Calculated properties

Formula  Symmetry  Method  Result
Pd2Sn  Pnma  r²SCAN  F<sub>vib</sub>(50 K) 21 meV per atom; F<sub>vib</sub>(100 K) 15 meV per atom; F<sub>vib</sub>(200 K) -11 meV per atom; F<sub>vib</sub>(298 K) -48 meV per atom; F<sub>vib</sub>(600 K) -207 meV per atom; F<sub>vib</sub>(1000 K) -478 meV per atom
Bi<sub>2</sub>Pd<sub>4</sub>Sr<sub>3</sub>  C2/m, #12  r2SCAN+rVV10  CIELAB lightness L* 75; CIELAB a* 2; b* value 8; C* value in CIELAB color space 8